Calculated properties

r2SCAN gives Y5Pt2 (space group C2/c) a plasma frequency of 1.93 eV, a √⟨v_F²⟩ of 1.93 ×10⁵ m/s, a ρλ of 27.3 ×10⁻¹⁶ Ω m², a minimum plasma frequency of 1.84 eV, a maximum plasma frequency of 2.04 eV and a product of bulk resistivity and mean free path (ρ_0λ) along the optimal axis of 24.3 ×10⁻¹⁶ Ω m².
r2SCAN predicts that Al3GeLa (space group I4mm, tetragonal) has a shear modulus of 28.5 GPa, an E-modulus of 76.0 GPa, a Poisson's ratio of 0.33, a ρ_calc of 4.69 g/cm^3, a bulk modulus of elasticity of 74.6 GPa and a universal anisotropy of 0.43.
r2SCAN predicts that Ba6Ge2O (space group P21/c) has a V/N of 37.9 Å³ per atom.
r2SCAN gives AgCl4NaZn (space group Imma, orthorhombic) a ΔE(VB1–VB2) of 0.00 eV.
r2SCAN+rVV10 predicts that SbScSe3 (space group P2_1/m, monoclinic) (T = 300 K) has a lattice component of thermal conductivity (κ_l) of 4.0 W m-1 K-1, a lattice contribution to thermal conductivity in the isotopically pure limit of 4.0 W m-1 K-1, a lattice thermal conductivity at a grain size of 100 nm of 2.3 W m-1 K-1, a thermal diffusivity α (lattice only) of 2.6 mm²/s, a constant-volume heat capacity of 1.51 MJ/(m³ K) and a C_v-weighted anharmonic phonon linewidth as % of frequency of 1.5.
r2SCAN predicts that CaGaGe (space group C2/m, monoclinic) has an orbital-resolved DOS at E_F for Ca 3d (eV⁻¹ per Ca atom) of 0.20, an orbital-resolved DOS at E_F for Ga 4s (eV⁻¹ per Ga atom) of 0.066, an orbital-resolved DOS at E_F for Ga 4p (eV⁻¹ per Ga atom) of 0.16, an orbital-resolved DOS at E_F for Ge 4s (eV⁻¹ per Ge atom) of 0.029 and an orbital-resolved DOS at E_F for Ge 4p (eV⁻¹ per Ge atom) of 0.16.
r2SCAN+rVV10 gives the (010) surface of Zn2MnTe3 (space group Cc) (ending in ZnMnTe2 over ZnMnTe2, from the bulk band edges) a VBM depth below vacuum of 5.57 eV.
r2SCAN predicts that Ba2Pd7 (space group R-3m, rhombohedral) has a compression modulus of 98 GPa.
r2SCAN+rVV10 gives the MgAl2O4(110) [Fd-3m]/NiFe2O4(010) [Imma] [spinel (110)] interface, coincidence cell 2 an interface separation energy of 4.02 J m-2, a shortest interfacial contact distance of 1.93 Å and an interfacial dipole shift of -0.0671 eV.
r2SCAN gives Ag2AsNa4P (space group Amm2, orthorhombic) (T = 300 K) an a-axis phonon thermal conductivity κ_ph of 1.6 W m-1 K-1, a phonon thermal conductivity along b of 1.2 W m-1 K-1 and a lattice part of the thermal conductivity along c of 1.3 W m-1 K-1.
r2SCAN+rVV10 predicts that Au2Se2Sr (space group I4_1/amd, tetragonal) (T = 300 K) has an a-axis lattice thermal conductivity of a single 100 nm grain of 1.4 W m-1 K-1, a grain-interior phonon thermal conductivity parallel to b at 100 nm grain size of 1.4 W m-1 K-1 and a lattice contribution to the thermal conductivity along c within one grain of size 100 nm of 0.38 W m-1 K-1.
r2SCAN predicts that Cd3FeY10 (space group P6_3/mmc, hexagonal) has a mean Bader basin volume V_Bader of Y of 24.0 Å3, a mean Bader basin volume V_Bader of Fe of 35.3 Å3 and a mean Bader basin volume V_Bader of Cd of 38.1 Å3.
r2SCAN gives La4Au (space group I4/mmm) a mean Bader basin volume V_Bader of La of 34.1 Å3 and a mean Bader basin volume V_Bader of Au of 33.3 Å3.
r2SCAN+rVV10 predicts that MoTe2 (space group P-6m2, hexagonal) (T = 300 K) has a median v_g (heat carriers, lowest-κ direction) of 1.2 km/s and a τ_median of heat carriers along the axis of smallest κ of 110 ps.
r2SCAN predicts that Al3O7PrSr (space group Cmm2, orthorhombic) has an E_form of -3.42 eV/atom.
PBEsol gives Au substituting for Si in Co2HfSi2 (space group I4/mmm) (1 in 10) a substitutional energy of 2.63 eV.
MS0 gives AlMnNb (space group P6_3/mmc, hexagonal) (antiferromagnetic order between adjacent (0001) planes) a DOS within ~0.4 eV of E_F of 1.094 states/eV per atom and a max. atomic spin moment m_s of 2.599 μ_B.
r2SCAN gives Hf6InN (space group R-3, rhombohedral) a shear modulus of 61 GPa and an E-modulus of 158 GPa.
HSE06 predicts that CdMg4S5 (space group R-3m, rhombohedral) has a theoretical lowest direct bandgap of 3.46 eV.
r2SCAN gives BaO4Te (space group I4_1/a, tetragonal) an E_form of -1.89 eV/atom.
r2SCAN gives Ru (space group R-3m) (remark: without LO-TO splitting) a maximum zone-center phonon frequency (no LO-TO splitting) of 267 cm-1.
HSE06 gives CuS3Y4 (space group Cmmm, orthorhombic) a total magnetic moment per atom of 0.00 μ_B/atom.
r2SCAN with HSE06 band edges gives substitutional Pm on the Ca site (PmCa) in Ca2O4Zr (space group Pbam, orthorhombic) (remark: further charges may be stable) a non-4f unpaired-electron count for net charge +1 of 0.00 and a non-4f unpaired-electron count for net charge 0 of 1.
r2SCAN+rVV10 predicts that CdMg3Te4 (space group P-43m, cubic) has a shear modulus of 13 GPa and an E-modulus of 36 GPa.
r2SCAN+SOC gives hole carriers in SSeSnSr (space group Pmm2, orthorhombic) (remark: The undoped crystal's own electrons and holes change the coefficient by 10 μV/K or more up to 10¹⁸ per cm³ at 600 K and up to 10¹⁹ at 900 K, and the second set's often at heavier doping and lower temperature too. Those values hang on the gap, and on giving electrons and holes the same relaxation time. r2SCAN usually makes a gap too narrow. HSE06 gives these bands a gap of 0.47 eV) a S (300 K, doping 1e+18 cm⁻³) of 320 μV K⁻¹, a S (300 K, doping 1e+19 cm⁻³) of 152 μV K⁻¹ and a S (300 K, doping 1e+20 cm⁻³) of 56 μV K⁻¹.
PBEsol gives perovskite O3SrV (shear strain of +4.5% between the [110] and [001] directions) a DOS within ~0.2 eV of E_F of 0.322 states/eV per atom.
r2SCAN gives CaCu2Sn2Y (space group P-3m1, trigonal) (remark: metallic, and in good metals electrons carry most of the heat) a B/G ratio of 1.57, a longitudinal acoustic velocity of 4.31 km/s, a transverse wave speed c_T of 2.53 km/s, an average sound speed v_avg of 2.81 km/s, a Debye characteristic temperature of 296 K and a glass limit of κ_lat of 0.65 W m-1 K-1.
r2SCAN predicts that Al9Ni3Sr2 (space group C2/c, monoclinic) has a 3d orbital population per Ni atom (occupied states) of 8.9, a Ni 3d-band center vs. E_F (occupied states) of -2.19 eV, a 3p orbital population per Al atom (occupied states) of 2.3 and an Al 3p-band center vs. E_F (occupied states) of -3.22 eV.
r2SCAN with HSE06 band edges predicts that a Ca self-interstitial (Ca_i) in Ca9CdO10 (space group C2/m, monoclinic) has a number of unpaired electrons per defect of charge +2 of 0.00, a number of unpaired electrons per defect of charge +1 of 1 and a number of unpaired electrons per defect of charge 0 of 0.00.
HSE06 with r2SCAN's spin-orbit shift predicts that GaSe/GeH bilayer has a theoretical E_g(GeH) of 1.95 eV and a theoretical E_g(GaSe) of 2.98 eV.
r2SCAN gives AlAs2B3Sb2 (space group Cm, monoclinic) (remark: without LO-TO splitting) a maximum zone-center phonon frequency (no LO-TO splitting) of 613 cm-1.
r2SCAN shifted to the HSE06 gap+SOC predicts that AcBr6CsTl2 (space group R3, rhombohedral) has an E_onset (direct absorption, α = 1/μm) of 4.22 eV, a theoretical absorption onset relative to the band gap of 0.11 eV, an E_onset (direct absorption, α = 10/μm) of 4.32 eV, a direct optical absorption coefficient α at λ = 589 nm of 0.00 per μm and an ideal solar cell efficiency for a 0.5 μm thick absorber with direct absorption only of 0.0 %.